BaMo6Te3S3 [P-6] by r2SCAN+rVV10 => shear modulus 29.5 GPa, Young's modulus 73.1 GPa, Poisson ratio 0.24, density 6.14 g/cm³, hydrostatic bulk modulus 39.1 GPa, universal anisotropy index 2.3
SrAgSe2O6 [C2/c, monoclinic] by r²SCAN => shear modulus 17.9 GPa, Young's modulus 47.7 GPa, Poisson ratio 0.33, density 4.55 g/cm³, hydrostatic bulk modulus 41.6 GPa, universal anisotropy index 2.0
Co4Mn3V [I4/mmm, tetragonal] by r²SCAN => shear modulus 116 GPa, Young's modulus 285 GPa, Poisson ratio 0.23, density 7.92 g/cm³, hydrostatic bulk modulus 178 GPa, universal anisotropy index 0.38
Bi2Sc [I4/mmm, tetragonal] by r2SCAN+rVV10 => shear modulus 26.6 GPa, Young's modulus 64.4 GPa, Poisson ratio 0.21, density 9.24 g/cm³, hydrostatic bulk modulus 32.1 GPa, universal anisotropy index 0.87
huntite-type cerium scandium borate by r2SCAN+U => shear modulus 50.5 GPa, Young's modulus 137 GPa, Poisson ratio 0.36, density 3.82 g/cm³, hydrostatic bulk modulus 154 GPa, universal anisotropy index 2.5
Co4LaP12 [Im-3, cubic] by r²SCAN => shear modulus 108 GPa, Young's modulus 262 GPa, Poisson ratio 0.22, density 5.22 g/cm³, hydrostatic bulk modulus 153 GPa, universal anisotropy index 0.02
In3ZnPd4 [P4/mmm, tetragonal] by r²SCAN => shear modulus 34.1 GPa, Young's modulus 94.5 GPa, Poisson ratio 0.39, density 10.5 g/cm³, hydrostatic bulk modulus 139 GPa, universal anisotropy index 3.3
Fe8CoZn3O16 [R3m, rhombohedral] by r2SCAN+U => shear modulus 74 GPa, Young's modulus 196 GPa
NbFeAl [Imma] by r²SCAN => shear modulus 108 GPa, Young's modulus 265 GPa, Poisson ratio 0.23, density 6.69 g/cm³, hydrostatic bulk modulus 162 GPa, universal anisotropy index 0.09
Ir2RhMgSc4 [R-3m, rhombohedral] by r²SCAN => shear modulus 59.7 GPa, Young's modulus 156 GPa, Poisson ratio 0.30, density 8.22 g/cm³, hydrostatic bulk modulus 132 GPa, universal anisotropy index 0.04
CdMg3Se4 [P-43m, cubic] by r2SCAN+rVV10 => shear modulus 16 GPa, Young's modulus 44 GPa
Zr6Hf3O [Cmc2_1, orthorhombic] by r²SCAN => shear modulus 59.6 GPa, Young's modulus 152 GPa, Poisson ratio 0.28, density 8.66 g/cm³, hydrostatic bulk modulus 114 GPa, universal anisotropy index 0.04